DFT results

We ran DFT (PBEsol) on AgTi4SnC2 (P-6m2) and found that its ΔH<sub>f</sub> is -0.67 eV/atom. We ran r2SCAN meta-GGA on Zr<sub>3</sub>MnRu<sub>2</sub> (P4/mmm, no. 123) and found that its ΔH<sub>f</sub> is -0.47 eV/atom. When ScV<sub>2</sub>O<sub>4</sub> (I4<sub>1</sub>/amd, no. 141) is calculated with r2SCAN meta-GGA, the ΔH<sub>f</sub> is -2.95 eV/atom. When Cr<sub>7</sub>Si (Pm-3, no. 200) is calculated with HSE06 hybrid DFT, the ΔH<sub>f</sub> is 0.85 eV/atom.